First-principles data

formula; space group; functional; phonon contribution to the entropy (T = 50 K) [J/(mol K)]; phonon contribution to the entropy (T = 100 K) [J/(mol K)]; phonon contribution to the entropy (T = 200 K) [J/(mol K)]; phonon contribution to the entropy (T = 298 K) [J/(mol K)]; phonon contribution to the entropy (T = 600 K) [J/(mol K)]; phonon contribution to the entropy (T = 1000 K) [J/(mol K)]
Sc3Te2S2; C2/m, #12; r2SCAN; 21.0; 72.1; 161.7; 224.7; 342.3; 430.5
Cs3Bi2; C2/c, #15; r²SCAN+rVV10; 103.0; 180.5; 264.5; 314.0; 401.0; 464.5
BaCa2F6; C2/m, #12; r2SCAN; 29.7; 85.5; 187.2; 262.8; 410.4; 522.9
Rb4HgBi2; R-3m, #166; r²SCAN+rVV10; 127.4; 231.7; 347.9; 416.5; 538.3; 627.2
Zr2Al4C5; R-3m, #166; r2SCAN; 3; 24; 90; 157; 312; 443
ZnMnSe2; P3m1; r2SCAN; 20.8; 56.0; 111.2; 148.0; 215.6; 266.4
Ca10(O2)(PO4)6; P-3; r2SCAN; 42; 181; 496; 756; 1340; 1835
LaAlGe; I41md, #109; r2SCAN; 10.2; 34.8; 74.4; 101.1; 151.5; 189.3